- rock-salt ScN (space group Fm-3m): MACE-MPA-0 (machine-learned potential) unit cell volume 92.12 Å³, number of atoms in the cell 8